| Compound | Space group | Case | Method | Remark | Result |
|---|---|---|---|---|---|
| TiAl12(001) slab | Im-3, No. 204 | 11.4 Å thick | HSE06 hybrid DFT | doubtful: it includes the strain energy of another functional's geometry | surface energy σ 1.03 J/m2 |
| V2ZnPd5 | I4/mmm, No. 139 | - | vdW-DF2 | - | V/N 16.2 Å³/atom |
| Sb2Te2S | R-3m, No. 166 | mobile electrons | r2SCAN+SOC | The undoped crystal's own electrons and holes change the coefficient by 10 μV/K or more up to 10¹⁸ per cm³ at 300 K, up to 10¹⁹ at 600 K and up to 10¹⁹ at 900 K, and the second set's often at heavier doping and lower temperature too. Those values hang on the gap, and on giving electrons and holes the same relaxation time. r2SCAN usually makes a gap too narrow. HSE06 gives these bands a gap of 0.15 eV | largest ratio of power factor to scattering time at 600 K 19 ×10¹⁰ W/(m K² s); largest ratio of power factor to scattering time at 900 K 44 ×10¹⁰ W/(m K² s) |
| GaAl3N4 | Pm, No. 6 | neutral vacant Ga site (Va_Ga), Ga-rich chemical potentials | r2SCAN meta-GGA | - | unrelaxed defect formation energy 8.00 eV; ΔM_net 3 μ_B |
| In3GaTeSe3 | Pmn2_1, No. 31 | neutral Ga-on-Se antisite defect (Ga_Se) (site 3 of 3), 32-atom simulation cell | DFT-LDA | doubtful: the moment doesn't fit the electron count, so bands are partly filled on this k-mesh | theoretical energy of the lowest unoccupied state relative to the highest occupied state 0.000 eV |
| MgSbSe2I | C2/m, No. 12 | - | DFT (PBEsol) | - | lowest Γ-point phonon frequency excluding acoustic modes (imaginary reported as negative) 40.32 1/cm; average electronic part of the relative permittivity 9.811; direction-averaged n(0) 3.132 |
| Cs2NaVO4 | P2_1/m, No. 11 | - | r2SCAN meta-GGA | - | maximum phonon wavenumber 876 1/cm; highest zone-center longitudinal optical phonon frequency 876 1/cm; DOS-weighted average phonon frequency ω_av 285 1/cm; first-moment Debye temperature 546 K; widest gap in the phonon density of states 389 1/cm; zero-point energy 53.0 meV per atom |
| TiMnCoGa | F-43m, No. 216 | - | r2SCAN meta-GGA | metallic, and in good metals electrons carry most of the heat | ratio of bulk to shear moduli (K/G) 2.60; v_l 5.27 km/s; transverse sound velocity 2.66 km/s; average sound velocity 2.98 km/s; Debye characteristic temperature 372 K; minimal lattice thermal conductivity (k_min) 1.0 W/(m K) |
| PbZnSeTe | P3m1, No. 156 | - | PET-OMat-S+D3(BJ) (machine-learned potential) | without LO-TO splitting | highest phonon wavenumber at q = 0 (without LO–TO splitting) 227 1/cm |
| MgZrAu4 | C2/m | - | r2SCAN meta-GGA | - | n(Zr 4d) per atom summed over filled states 3.2; centre of gravity of the occupied Zr 4d states with respect to the Fermi energy -2.94 eV; n(Au 5d) per atom summed over filled states 9.7; centre of gravity of the occupied Au 5d states with respect to the Fermi energy -4.92 eV |
| CaMo0.5Se0.5O4 | I4_1/a, No. 88 | chemically disordered alloy | HSE06 hybrid DFT | - | theoretical energy band gap 5.17 eV |
| InAl4P5 | Imm2 | - | GW (G₀W₀@r2SCAN) | - | theoretical energy band gap 2.21 eV |
| Y3Cu4Au2 | C2/m, No. 12 | - | r2SCAN meta-GGA | - | real part of the dielectric function at 633 nm -13; ε_2 at 633 nm 9.2 |
| orthorhombic ZWP | - | - | r2SCAN meta-GGA | - | a-axis hole mass m_h,a 9.4 m_0; hole mass along the b-axis 9.9 m_0; c-axis hole effective mass 25 m_0 |
| Zr2NbGa | P4/mmm, No. 123 | - | r2SCAN meta-GGA | - | average Zr Bader charge 0.88 e; average Nb Bader charge -0.44 e; average Ga Bader charge -1.33 e |
| Sr3GeO5 | P4/ncc, No. 130 | Ni substituting for Ge (Ni_Ge) | r2SCAN with HSE06 band edges | further charges may be stable | zero-phonon energy for hole capture at a centre of charge -2 3.04 eV; reorganisation energy λ for hole capture by a centre of charge -2 1.10 eV; avg. phonon energy (h⁺ capture at q = -2) 55 meV; S (Huang–Rhys, lower bound) for h⁺ capture at q = -2 20.0; classical nonradiative hole-trapping barrier (defect charge -2 before capture) 0.87 eV; emission peak energy for radiative hole capture in charge state -2 1.95 eV |
| non-crystalline ZrO2-Y2O3 (molar ratio 93:7) | - | - | r2SCAN+rVV10 | a learned potential made the glass | minimum thermal conductivity at 300 K (Cahill-Pohl model) 1.1 W/(m K); high-temperature limit of the Cahill-Pohl minimum thermal conductivity 1.3 W/(m K); compressional wave velocity 5.93 km/s; transverse acoustic velocity 3.08 km/s |
| SrPdAs | P6_3/mmc, No. 194 | - | r2SCAN meta-GGA | - | electrical resistivity along the a axis at 300 K 21 μΩ cm; c-axis resistivity at 300 K 520 μΩ cm |
| Ti4Pd3Al2 | C2/m, No. 12 | - | r2SCAN meta-GGA | - | G 46.6 GPa; Young modulus 126 GPa; Poisson ratio 0.35; ρ 6.73 g/cm^3; bulk modulus of elasticity 141 GPa; universal anisotropy index A^U 6.2 |
| NaAg2Br4 | Imma | - | r2SCAN+rVV10 | - | n(Ag 4d) per atom summed over filled states 9.8; centre of gravity of the occupied Ag 4d states with respect to the Fermi energy -3.00 eV; n(Br 4p) per atom summed over filled states 5.5; centre of gravity of the occupied Br 4p states with respect to the Fermi energy -2.34 eV |
| Sc4Si2N | I4/mmm, No. 139 | fixed Sc4Ge2N cell | r2SCAN meta-GGA | - | average DOS within approximately ±0.2 eV of the Fermi level 0.847 states/eV per atom |
| Y2ZnTiO6 | R3, No. 146 | - | r2SCAN meta-GGA | - | c_v at 298 K 0.507 kJ/(kg K) |
| Fe5Ni | P4/mmm, No. 123 | - | r2SCAN meta-GGA | not the ground state | V/N 11.7 Å³/atom |
| LaCu4Zn2 | I4/mmm, No. 139 | - | r2SCAN meta-GGA | - | theoretical energy band gap 0.00 eV |